Simulation summary

When the (001) surface of V2W2O11 in P-1 is calculated with band alignment in G0W0 (on r²SCAN's bands), the surface IP (G0W0) is 9.22 eV and the E_vac − E_CBM (G0W0, most stable face) is 6.00 eV.
When Bi4GeS7(001) surface in C2/m (against: CdTe) is calculated with band alignment in G0W0 (on r²SCAN's bands), the surface IP (G0W0) is 5.61 eV, the E_vac − E_CBM (G_0W_0) is 4.51 eV, the conduction-band discontinuity ΔEC with respect to CdTe (one-shot GW, lowest-energy surface) is -0.02 eV, the Ev(CdTe) − Ev (G0W0, lowest-energy facet) is -0.69 eV and the G0W0 limiting barrier height from CdTe is -0.69 eV.
When cubic Sc2O3(111) surface in Ia-3 is calculated with band alignment in G0W0 (on r²SCAN's bands), the surface IP (G0W0) is 7.92 eV and the E_vac − E_CBM (G0W0, most stable face) is 1.44 eV.
We ran band alignment in G0W0 (on r²SCAN's bands) on CsYTe2(10-14) surface in R-3m and found that its surface IP (G0W0) is 5.36 eV and its E_vac − E_CBM (G0W0, most stable face) is 2.76 eV.
We ran G₀W₀@r²SCAN, with the vacuum from r²SCAN on the (010) surface of gamma-Y2Si2O7 in P21/c and found that its surface IP (G0W0) is 8.91 eV and its E_vac − E_CBM (G_0W_0) is 1.15 eV.
When Ca3PbSe4(01-18) surface in R-3m is calculated with band alignment in G0W0 (on r²SCAN's bands) (remark: about 0.6 eV more on a face of like energy), the surface IP (G0W0) is 5.39 eV and the E_vac − E_CBM (G0W0, most stable face) is 2.36 eV.